Calculated properties

cubic CoFe<sub>2</sub>Si (Fm-3m) | r2SCAN (remark: doubtful) | unit cell volume: 180.4 Å³ | number of atoms in the cell: 16 | volume per atom: 11.28 Å³